{"formula": "Ti2Pt2GeSi", "sg": "R3m", "xc": "DFT (r2SCAN)", "lowest optical phonon at the zone centre (negative if imaginary) [cm⁻¹]": 91.72, "mean electronic relative permittivity": 16.87, "long-wavelength refractive index (mean over directions)": 4.107}